Simulation summary

Ag(111) deposited on GaPO$_{4}$(0001) by r²SCAN+rVV10 -> shortest distance across 2.32 Å, interface dipole -2.26 eV
BaGa2Sb2 (Pnma), (100) surface, ending in Sb over Ga, from the bulk band edges by r²SCAN+rVV10 -> surface electron affinity 4.37 eV
Hf$_{3}$GeSn$_{2}$ (#156) by GGA-PBEsol -> lowest optical phonon at the zone centre (negative if imaginary) 18.51 cm⁻¹
GdYV$_{2}$O$_{8}$ (#119) by HSE -> calculated least direct gap 4.47 eV
OsOCl$_{4}$ (#14) by r²SCAN+rVV10 -> mean Bader basin volume (Os) 13.5 Å³, mean Bader basin volume (O) 16.2 Å³, mean Bader basin volume (Cl) 27.8 Å³
(001)-oriented Ba$_{5}$Cd$_{2}$Sb$_{4}$O$_{2}$ surface (#12), Cd termination above Sb by r²SCAN+rVV10 -> work function 3.70 eV
Sr3Th3F16 (P31m) by r²SCAN+rVV10 (remark: with spin-orbit coupling) -> energy above competing phases 81 meV/atom
La2Ir (P42/mnm) by r²SCAN -> states at the Fermi level 0.76 per eV per atom
Ba2AsSe3Br (Pnma), Ge on As's site, in the growth that favours it most by r²SCAN+rVV10 with HSE06 band edges -> formation energy with Fermi level in mid gap 0.72 eV
Sc$_{2}$MgGa$_{2}$ (#127) by r²SCAN (remark: without LO-TO splitting) -> highest zone-center phonon frequency 264 cm-1
Bi$_{2}$IrO$_{7}$ (#7) by r²SCAN+rVV10 (remark: the magnetic order is undecided) -> largest atomic moment 0.79 μB, magnetisation 0.05 T, size of the spin polarisation at Fermi level 17 %
SrCa$_{5}$O$_{6}$ (#12) by r²SCAN with spin–orbit coupling -> r2SCAN gap with the coupling 4.09 eV